Computed values

With r2SCAN, we obtain for orthorhombic TiFe6Si5 (space group Immm, #71) a resistivity times mean free path along worst axis of 847 ×10⁻¹⁶ Ω m².